Simulation summary

Cs2CdH4 [I-4m2] by r2SCAN+rVV10 → net moment 0.00 μB/formula unit
orthorhombic TiCs2S3 [Cmcm] by rev-vdW-DF2 → net moment 0.00 μB/formula unit
USb [Pm-3m] by r2SCAN+rVV10 → net moment 3.01 μB/formula unit
La2YMn4Sn4 [Immm] by r2SCAN (remark: not the ground state) → net moment 16.62 μB/formula unit
orthorhombic Cs3FeO5As [Ima2] by r2SCAN+U → net moment 0.00 μB/formula unit
AgAt [F-43m] by r2SCAN+rVV10 → net moment 0.00 μB/formula unit
tetragonal Au2ZnSiSe4 [I-4] by r2SCAN+rVV10 → net moment 0.00 μB/formula unit
gamma-AlTi [P4/mmm] by HSE06 (remark: in its own antiferromagnetic order) → net moment 0.00 μB/formula unit
cubic perovskite FeSrO3 [Pm-3m] by TM → net moment 3.47 μB/formula unit
monoclinic Ti2LiCl6 [C2/m] by r2SCAN+U (remark: the magnetic order is undecided) → net moment 3.00 μB/formula unit
trigonal ULi2I6 [P-31c] by r2SCAN+rVV10 → net moment 0.00 μB/formula unit
tetragonal TiSr2SiO6 [I41/amd] by r2SCAN → net moment 0.00 μB/formula unit
hexagonal Ca4Na [P63/mmc] by r2SCAN → net moment 0.00 μB/formula unit
tetragonal Bi2IrNbHf4 [I4/mcm] by r2SCAN+rVV10 → net moment 0.00 μB/formula unit
Mo2N [R-3m] by rev-vdW-DF2 → net moment 0.00 μB/formula unit
cubic GaNi6La12 [Im-3] by r2SCAN → net moment 0.00 μB/formula unit